Calculations on Ca5Ni2B4N6 (C2) with PBE yield a formation energy per atom of -0.98 eV/atom. Calculations on cubic BaCl2 (Fm-3m) with LDA yield a K_0 of 39 GPa. Experimentally, BaCl2 (Pnma) has a bulk modulus of 47.2 GPa. With PET-OMAD-S (machine-learned potential), we obtain for face-centered cubic technetium a Hill-averaged shear modulus G_H of 98.42 GPa, a Hill-averaged Young's modulus of 262.9 GPa, a C11 of 349.1 GPa, a C12 of 225.0 GPa, a C44 of 134.1 GPa and a VRH Poisson's ratio of 0.336. Experiment gives Tc (hcp, P63/mmc) a shear modulus of 123 GPa (polycrystal, 298 K), a Young's modulus of 328 GPa (polycrystal, 78 K) and a Poisson's ratio of 0.31. With r2SCANh, we obtain for lithium beryllium chloride (Li2BeCl4) (I-4) a calculated direct band gap of 7.62 eV, a crystal density of 1.89 g cm⁻³ and an energy above the convex hull of competing phases of 20 meV per atom. With r2SCAN, we obtain for gold antimonide (Au2Sb) (P-3m1) a calculated band-gap energy of 0.00 eV. Calculations on FeF4 (Cmce) with r2SCAN+U yield a crystal density of 3.49 g cm⁻³ and an energy above the convex hull of competing phases of 29 meV per atom. With PET-OMat-S (machine-learned potential), we obtain for Nb2CN (P3m1) a formation energy per atom of -0.35 eV/atom. Calculations on lead(II) sulfite (PbSO3) (P21/m) with r2SCAN yield a conduction-band density of states effective mass of 0.97 m0, a lightest principal electron mass of 0.54 m0, an electron effective mass in the heaviest direction of 1.62 m0, a vertical energy gap from the conduction band edge to the next band up of 0.47 eV, a density of states effective mass of holes m_dh of 2.55 m0 and a minimum eigenvalue of the hole effective-mass tensor of 1.20 m0. With r2SCAN, we obtain for Mg2Hf5O12 (P-1) a K_0 of 181 GPa. Calculations on RuNbCN (R3m) with PBE (remark: doubtful: the gap is so narrow that the bands may be crossed or inverted) yield a calculated smallest valence-to-conduction band gap at the same k-point of 0.362 eV. Calculations on the La-Lu-Ru-Rh compound LaLu5Ru2Rh2 (P4mm) with r2SCAN yield a formation energy per atom of -0.61 eV/atom. Calculations on the Fe-Rh-Ir compound FeRhIr (I4mm) with r2SCAN yield a crystal density of 14.50 g cm⁻³, an E_coh per atom of 5.82 eV/atom and a density of states at the Fermi energy of 0.956 per eV per atom. With r2SCAN+rVV10, we obtain for the Rh-Pd-Ag-Cd compound RhPdAg2Cd4 (P4/mmm) a K_0 of 112 GPa. With r2SCAN+U+rVV10, we obtain for cesium tantalum vanadium bromide (Cs2TaVBr6) (P-3m1) a volume of 30.8 Å^3/atom. With SevenNet-0 (machine-learned potential), we obtain for magnesium cadmium zinc oxide (Mg2CdZn2O5) (R3m) a C44 of 28.37 GPa and a VRH Poisson's ratio of 0.360. With PBEsol, we obtain for ordered Mg0.5Zn0.5O (P3m1) (-0.75% uniaxial strain along [0001]) a volume of 11.8 Å^3/atom.